DFT results

Q: What does HSE06 hybrid DFT give for NiTe2Se2 in C2/m?
A: The max. abs. magnetic moment per Ni atom (within atomic spheres) is 0.81 μ_B.

Task: estimate the HSE06 hybrid DFT result for Ag3ClF4 in Cc.
Answer: max. abs. magnetic moment per Ag atom (within atomic spheres) 0.54 μ_B, max. abs. magnetic moment per F atom (within atomic spheres) 0.15 μ_B and max. abs. magnetic moment per Cl atom (within atomic spheres) 0.15 μ_B

Task: estimate the HSE06 hybrid DFT result for strontium titanium vanadium oxide (Sr4Ti3VO12) in I4/mmm.
Answer: max. abs. magnetic moment per V atom (within atomic spheres) 0.78 μ_B

Task: estimate the HSE06 hybrid DFT result for rubidium potassium cobalt fluoride (Rb2KCo2F7) in Imm2.
Answer: max. abs. magnetic moment per Co atom (within atomic spheres) 2.64 μ_B